Calculated properties

Formula & Space group & System & Theory & Remark & Result \\
\hline
In2Ga2SSe3 & Pm & -3.6% equibiaxial strain in (001), other strain components zero & EV93 & doubtful & electron effective mass 0.29 m_0 \\
In2AlGaS4 & P1 & on the lattice of In2AlGaSe4 & r2SCAN & doubtful: this method may have relaxed the cell to another structure than the given one & theoretical smallest valence-to-conduction band gap at the same k-point 2.132 eV \\
YAu2ZnGa2 & P-3m1 & - & r2SCAN & - & unscreened Drude plasma energy 5.83 eV; smallest principal value of unscreened ħω_p 4.96 eV; lowest plasmon energy ħω_pl 13.80 eV; negative of the ratio of the real to the imaginary part of the permittivity at 633 nm 0.45; opaque-surface solar absorptance α_sol 36 %; luminous transmittance of a 10 nm thick film 31 % \\
Si2C & P42/ncm & temperature: 300 & derived from AMSET without the carriers' screening of phonons (r2SCAN's bands fitted to HSE06's, with spin-orbit coupling), and from the phonons' Boltzmann equation (r2SCAN) & - & p-type zT_max at 900 K with κ_lat extrapolated from 300 K 0.050 \\
CsKPo & Pnma & - & r2SCAN+rVV10 & - & E_hull 0.0 meV atom⁻¹; cohesive energy per atom 2.52 eV per atom; density ρ 4.44 g cm⁻³; E_form (SOC) -1.072 eV per atom \\
RbSrSnSe3 & Cmcm & - & r2SCAN+rVV10 & - & bare plasma frequency ωpl 2.51 eV; Fermi velocity vF (rms) 10.4 ×10⁵ m/s; electrical resistivity times electron MFP 81.4 ×10⁻¹⁶ Ω m²; minimum plasma frequency 0.14 eV; highest plasma frequency ωp in any direction 4.34 eV; product of resistivity and electron mean free path along the most favourable axis 27.2 ×10⁻¹⁶ Ω m² \\
Cs3MoS3 & C2/m & - & r2SCAN+rVV10 & - & average atomic basin volume of cesium from Bader analysis 38.3 Å^3; average atomic basin volume of molybdenum from Bader analysis 17.3 Å^3; average atomic basin volume of sulfur from Bader analysis 36.1 Å^3 \\
Sr2LaPtO6 & P21/c & - & r2SCAN & - & lattice vibrational free energy at 50 K 51 meV atom⁻¹; lattice vibrational free energy at 100 K 49 meV atom⁻¹; lattice vibrational free energy at 200 K 35 meV atom⁻¹; lattice vibrational free energy at 298 K 13 meV atom⁻¹; lattice vibrational free energy at 600 K -93 meV atom⁻¹; lattice vibrational free energy at 1000 K -291 meV atom⁻¹ \\
melt-quenched amorphous Fe0.56Ge0.11B0.27C0.06 & - & - & r2SCAN & a learned potential made the glass & phonon heat capacity Cv(100 K) in the harmonic approximation 0.235 J/g·K; phonon heat capacity Cv(150 K) in the harmonic approximation 0.335 J/g·K; phonon heat capacity Cv(200 K) in the harmonic approximation 0.401 J/g·K; phonon heat capacity Cv(250 K) in the harmonic approximation 0.446 J/g·K; phonon heat capacity Cv(300 K) in the harmonic approximation 0.476 J/g·K; phonon heat capacity Cv(400 K) in the harmonic approximation 0.514 J/g·K \\
In2S3 & Cm & - & PBEsol & doubtful & harmonic mean of the directional hole effective masses 1.330 m_0 \\
Ni2PtCu2Al5 & R-3m & - & r2SCAN & - & incompressibility 167 GPa \\
Ni12CuZn3 & P4/mmm & - & r2SCAN & - & ρλ along the worst axis 9.66 ×10⁻¹⁶ Ω m²; transport spin polarization Pt 36 % \\
melt-quenched amorphous Ge0.43Te0.17S0.4 & - & - & r2SCAN+rVV10 & a learned potential made the glass; this method failed its lab check; its conductivities tend to be low & Allen-Feldman thermal conductivity at 300 K 0.185 W/m-K; thermal diffusivity a (T = 300 K) 0.131 mm²/s \\
Sc2Hf4Al3 & P63/mcm & - & PBEsol & - & density ρ 8.31 g cm⁻³; ΔE vs. competing phases 81 meV atom⁻¹; density of states at the Fermi energy 1.37 per eV per atom \\
C20H28CoNa2O26 (110) surface & P-1 & top layer HO3, then CH5O & r2SCAN+U+rVV10 & - & m_loc of the uppermost Co sites 2.63 μB \\
Mg2Sn2AsP3 & C2 & temp. 600 K & r2SCAN+rVV10 & - & κL along a 7.0 W/m-K; phonon thermal conductivity along b 5.8 W/m-K; lattice thermal conductivity along the c axis 6.3 W/m-K \\
TeO3 & R-3c & at 600 K & r2SCAN & - & median mean free path of heat carriers 42 nm; median heat-carrier speed 4.9 km/s; thermal-conductivity-weighted median phonon lifetime 9.1 ps \\
YZrAs & I4/mmm & - & r2SCAN & - & incompressibility 92 GPa \\
Cs2MoF5 & P4/mmm & (001) biaxial strain, ε = -1.5% & r2SCANh & not the ground state & theoretical electronic band gap 3.01 eV \\
CuBe3Al2 & P63/mmc & - & r2SCAN with the coupling to phonons & - & electronic heat capacity coefficient γel (r2SCAN functional) 4.25 mJ/(mol K²) \\
Sn3TeSeS & P21/m & electrons & HSE06+SOC & - & absolute Seebeck coefficient S(T = 600 K) at doping level N = 1e+18 cm⁻³ -412 μV/K; absolute Seebeck coefficient S(T = 600 K) at doping level N = 1e+19 cm⁻³ -234 μV/K; absolute Seebeck coefficient S(T = 600 K) at doping level N = 1e+20 cm⁻³ -90 μV/K \\
RuN2 & Pnnm & +3% uniaxial strain along [001] & PET-OMAD-S (machine-learned potential) & - & volume 8.9 Å³/atom \\
YAuGe & P63mc & - & HSE06 & - & density of states N(E) averaged over approximately EF ± 0.2 eV 0.181 states/eV per atom \\
Y5InN6 & P2/m & - & PET-OMat-S (machine-learned potential) & - & lowest optical-branch frequency at the BZ center (negative for an imaginary mode) 86.27 1/cm \\